Calculated properties

- Ba3PdSn3 (space group C2/m): r2SCAN energy above hull (E_hull) 70 meV/atom, atomization energy per atom 3.63 eV/atom, total DOS at the Fermi energy 0.26 per eV per atom, unrenormalised electronic heat capacity coefficient 4.27 mJ/(mol K²), density 5.92 g/cm^3, formation energy with SOC -0.770 eV/atom
- Na2Pd3Pb2 (space group R-3m, rhombohedral): r2SCAN energy above hull (E_hull) 21 meV/atom, atomization energy per atom 3.17 eV/atom, total DOS at the Fermi energy 0.34 per eV per atom, unrenormalised electronic heat capacity coefficient 5.67 mJ/(mol K²), density 9.03 g/cm^3, formation energy with SOC -0.291 eV/atom
- Sr3IrZn2 (space group Pnma): r2SCAN energy above hull (E_hull) 0.0 meV/atom, atomization energy per atom 2.88 eV/atom, total DOS at the Fermi energy 0.60 per eV per atom, unrenormalised electronic heat capacity coefficient 8.52 mJ/(mol K²), density 5.39 g/cm^3, formation energy with SOC -0.298 eV/atom
- MnNi6Ga (space group P4/mmm): r2SCAN energy above hull (E_hull) 4 meV/atom, atomization energy per atom 4.48 eV/atom, total DOS at the Fermi energy 0.50 per eV per atom, unrenormalised electronic heat capacity coefficient 9.36 mJ/(mol K²), density 8.90 g/cm^3
- La3ZnAl3Ge2 (space group P-62m, hexagonal): r2SCAN energy above hull (E_hull) 71 meV/atom, atomization energy per atom 4.19 eV/atom, total DOS at the Fermi energy 0.32 per eV per atom, unrenormalised electronic heat capacity coefficient 6.75 mJ/(mol K²), density 5.68 g/cm^3
- Cs3Cu2MnBr8 (space group P-3m1): r2SCAN+U+rVV10 energy above hull (E_hull) 49 meV/atom, total DOS at the Fermi energy 0.39 per eV per atom, unrenormalised electronic heat capacity coefficient 13.0 mJ/(mol K²), density 4.33 g/cm^3
- LaIrPtAl2 (space group P4/nmm): r2SCAN energy above hull (E_hull) 0.0 meV/atom, atomization energy per atom 5.90 eV/atom, total DOS at the Fermi energy 0.55 per eV per atom, unrenormalised electronic heat capacity coefficient 6.45 mJ/(mol K²), density 10.06 g/cm^3, formation energy with SOC -1.105 eV/atom
- BaAu3Sn (space group P4/nmm, tetragonal): r2SCAN energy above hull (E_hull) 13 meV/atom, atomization energy per atom 3.70 eV/atom, total DOS at the Fermi energy 0.47 per eV per atom, unrenormalised electronic heat capacity coefficient 5.55 mJ/(mol K²), density 10.93 g/cm^3, formation energy with SOC -0.576 eV/atom
- Ca2RuN2 (space group C2/m, monoclinic): r2SCAN energy above hull (E_hull) 84 meV/atom, atomization energy per atom 4.74 eV/atom, total DOS at the Fermi energy 0.38 per eV per atom, unrenormalised electronic heat capacity coefficient 4.50 mJ/(mol K²), density 4.40 g/cm^3
- Ba4LaS5 (space group I4/m, tetragonal): r2SCAN+rVV10 energy above hull (E_hull) 32 meV/atom, atomization energy per atom 5.27 eV/atom, total DOS at the Fermi energy 0.26 per eV per atom, unrenormalised electronic heat capacity coefficient 6.2 mJ/(mol K²), density 4.59 g/cm^3
- Y4Co3In16 (space group P4/mmm, tetragonal): r2SCAN energy above hull (E_hull) 34 meV/atom, atomization energy per atom 3.34 eV/atom, total DOS at the Fermi energy 0.24 per eV per atom, unrenormalised electronic heat capacity coefficient 12.9 mJ/(mol K²), density 7.66 g/cm^3
- D024 ZrPt3 (space group P63/mmc): r2SCAN energy above hull (E_hull) 0.0 meV/atom, atomization energy per atom 6.80 eV/atom, total DOS at the Fermi energy 0.11 per eV per atom, unrenormalised electronic heat capacity coefficient 1.04 mJ/(mol K²), density 17.25 g/cm^3, formation energy with SOC -1.084 eV/atom [measured: formation enthalpy -1.43 eV/atom (298 K)]
- LaMg2PtGa (space group I4mm, tetragonal): r2SCAN energy above hull (E_hull) 63 meV/atom, atomization energy per atom 3.89 eV/atom, total DOS at the Fermi energy 0.62 per eV per atom, unrenormalised electronic heat capacity coefficient 7.35 mJ/(mol K²), density 6.78 g/cm^3, formation energy with SOC -0.709 eV/atom
- Ag3Al5 (space group Cm, monoclinic): r2SCAN energy above hull (E_hull) 11 meV/atom, atomization energy per atom 3.34 eV/atom, total DOS at the Fermi energy 0.22 per eV per atom, unrenormalised electronic heat capacity coefficient 4.16 mJ/(mol K²), density 5.83 g/cm^3
- Ca3Ni6GaB2 (space group R-3m): r2SCAN energy above hull (E_hull) 0.0 meV/atom, atomization energy per atom 4.50 eV/atom, total DOS at the Fermi energy 0.50 per eV per atom, unrenormalised electronic heat capacity coefficient 14.0 mJ/(mol K²), density 5.72 g/cm^3
- Li2CaGdF8 (space group I-4, tetragonal): r2SCAN energy above hull (E_hull) 73 meV/atom, atomization energy per atom 4.88 eV/atom, total DOS at the Fermi energy 0.67 per eV per atom, unrenormalised electronic heat capacity coefficient 19.0 mJ/(mol K²), density 4.11 g/cm^3
- CrNiRh4Ga2 (space group P4/mmm, tetragonal): r2SCAN energy above hull (E_hull) 2 meV/atom, atomization energy per atom 4.90 eV/atom, total DOS at the Fermi energy 0.63 per eV per atom, unrenormalised electronic heat capacity coefficient 11.92 mJ/(mol K²), density 10.35 g/cm^3
- Pu2CS (space group R-3m, rhombohedral): r2SCAN energy above hull (E_hull) 0.0 meV/atom, atomization energy per atom 5.51 eV/atom, total DOS at the Fermi energy 0.16 per eV per atom, unrenormalised electronic heat capacity coefficient 1.48 mJ/(mol K²), density 11.46 g/cm^3, formation energy with SOC -1.267 eV/atom
- Y2Mg3Ag9 (space group C222, orthorhombic): r2SCAN energy above hull (E_hull) 21 meV/atom, atomization energy per atom 3.02 eV/atom, total DOS at the Fermi energy 0.48 per eV per atom, unrenormalised electronic heat capacity coefficient 16.0 mJ/(mol K²), density 7.42 g/cm^3
- Y3Mg2Pd4 (space group C2/m, monoclinic): r2SCAN energy above hull (E_hull) 52 meV/atom, atomization energy per atom 4.32 eV/atom, total DOS at the Fermi energy 0.47 per eV per atom, unrenormalised electronic heat capacity coefficient 9.90 mJ/(mol K²), density 6.43 g/cm^3
- Zr6CoP2 (space group P-62m): r2SCAN energy above hull (E_hull) 49 meV/atom, atomization energy per atom 5.91 eV/atom, total DOS at the Fermi energy 0.90 per eV per atom, unrenormalised electronic heat capacity coefficient 19.17 mJ/(mol K²), density 6.65 g/cm^3
- Ba3Ni4Ga2 (space group C2/m, monoclinic): r2SCAN energy above hull (E_hull) 69 meV/atom, atomization energy per atom 3.59 eV/atom, total DOS at the Fermi energy 0.64 per eV per atom, unrenormalised electronic heat capacity coefficient 13.50 mJ/(mol K²), density 6.21 g/cm^3
- ScFeRuSi2 (space group I-4m2, tetragonal): r2SCAN energy above hull (E_hull) 86 meV/atom, atomization energy per atom 5.53 eV/atom, total DOS at the Fermi energy 0.53 per eV per atom, unrenormalised electronic heat capacity coefficient 6.30 mJ/(mol K²), density 5.71 g/cm^3
- Sr2NiRuIn4 (space group Amm2, orthorhombic): r2SCAN energy above hull (E_hull) 129 meV/atom, atomization energy per atom 3.35 eV/atom, total DOS at the Fermi energy 0.59 per eV per atom, unrenormalised electronic heat capacity coefficient 11.20 mJ/(mol K²), density 6.87 g/cm^3